* ZnAl₂GeN₄ (space group I4̄2m): r2SCAN+rVV10 bulk modulus B_0 203 GPa
* C6H6MnO6S (space group Pnma): r2SCAN+rVV10 shear elastic modulus 11.0 GPa, elastic modulus 29.2 GPa, Poisson's coefficient ν 0.33, density 2.00 g/cc, bulk modulus 23.5 GPa, universal anisotropic index 3.2
* Cs₂KTl₃F₆ (space group C2/m): DFT (r2SCAN) band gap E_g neglecting spin-orbit coupling (r2SCAN) 3.87 eV
* chalcopyrite AgGaSe₂: DD-r2SCANH with spin-orbit coupling DD-r2SCANH minimum direct gap minus fundamental gap 0.00 eV
* ZrMoB₂ (space group Amm2): DFT (r2SCAN) shear elastic modulus 179 GPa, elastic modulus 430 GPa, Poisson's coefficient ν 0.20, density 7.40 g/cc, bulk modulus 238 GPa, universal anisotropic index 0.17
* alpha-Sr₃(PO₄)₂: RPBE formation energy -2.70 eV per atom; vs observed: formation enthalpy -987.3 kcal/mol (298 K)
* MnSbTe₂I (space group C2/m): r2SCAN+rVV10 electron effective mass along the b axis 0.30 mₑ, effective electron mass at 17° to the [101] direction 0.56 mₑ, electron effective mass at 20° from the normal to the ab plane 0.63 mₑ
* Cu2CdSiTeSe3 (space group Cm): hybrid DFT (HSE06) calculated direct band gap 1.38 eV